Computed values

| compound | space group | method | remark | result |
|---|---|---|---|---|
| zinc-blende GaP | F-43m | PBE+D4 | - | unit cell volume 160.3 Å³; number of formula units Z 4; volume per atom 20.04 Å³ |
| Hg<sub>2</sub>PtSrBa<sub>5</sub> | No. 107 | r2SCAN | - | unit cell volume 796.3 Å³; number of formula units Z 2 |
| BiCoSc<sub>4</sub> | No. 15 | r2SCAN | - | unit cell volume (Z = 4) 541.4 Å³; volume per atom 22.56 Å³ |
| Rh<sub>2</sub>Ba<sub>8</sub>H | No. 12 | r²SCAN+rVV10 | - | unit cell volume (22 atoms) 987.4 Å³; volume per atom 44.88 Å³ |
| Co<sub>2</sub>MgO<sub>3</sub> | No. 156 | CHGNet 0.3.0 (machine-learned potential) | not the ground state | unit cell volume 73.59 Å³; number of formula units Z 1 |
| TiHfN<sub>2</sub> | No. 123 | PBEsol | - | unit cell volume 41.87 Å³; number of atoms in the cell 4; volume per atom 10.47 Å³ |
| GaCsS<sub>2</sub>-mC16 | - | PBEsol | - | unit cell volume 483.7 Å³; number of formula units Z 4; volume per atom 30.23 Å³ |
| vacancy-ordered double perovskite PtRb<sub>2</sub>Br<sub>6</sub> | No. 225 | PBE | - | unit cell volume (36 atoms) 1242 Å³; volume per atom 34.51 Å³ |
| VMgO<sub>2</sub> | No. 227 | r2SCAN | - | unit cell volume (64 atoms) 612.5 Å³ |
| CoCu<sub>2</sub>TeO<sub>6</sub> | No. 24 | r²SCAN+U | - | unit cell volume 879.2 Å³; number of atoms in the cell 80; volume per atom 10.99 Å³ |
| CoIrRu | No. 156 | SevenNet-l3i5 (machine-learned potential) | - | unit cell volume (Z = 1) 40.12 Å³ |
| Al<sub>3</sub>Tl<sub>4</sub>Ge<sub>3</sub>O<sub>12</sub>Cl | No. 173 | r2SCAN | - | unit cell volume (Z = 2) 824.8 Å³ |
| PTeSe<sub>3</sub> | No. 11 | r²SCAN+rVV10 | - | unit cell volume (Z = 2) 262.2 Å³ |
| Al<sub>3</sub>InP<sub>2</sub>Sb<sub>2</sub> | No. 8 | r2SCAN | - | unit cell volume 416.9 Å³; number of atoms in the cell 16 |
| wurtzite ZnS | P63mc | PBE | - | unit cell volume 82.36 Å³; number of formula units Z 2; volume per atom 20.59 Å³ |
| Hf<sub>2</sub>S | No. 194 | MACE-MPA-0 (machine-learned potential) | - | unit cell volume (6 atoms) 117.6 Å³ |